We ran r2SCAN meta-GGA on Hf2TaSn (space group Ama2, No. 40) and found that its unit-cell volume is 327.9 Å³, its number of formula units Z is 4 and its volume per atom is 20.49 Å³.

We ran r2SCAN+rVV10 on RbTlClF (space group P3m1) and found that its unit-cell volume is 105.5 Å³ and its number of atoms in the cell is 4.